{"compound": "rhombohedral KCrSe2", "space_group": "R3m", "method": "r²SCAN", "energy above hull [meV/atom]": 7, "cohesive energy [eV/atom]": 3.47, "density [g/cm³]": 4.38}
{"compound": "triclinic V3WAl", "space_group": "P-1", "method": "r²SCAN", "states at Fermi level with spin-orbit coupling [per eV per atom]": 0.81, "cohesive energy with spin-orbit coupling [eV/atom]": 5.14}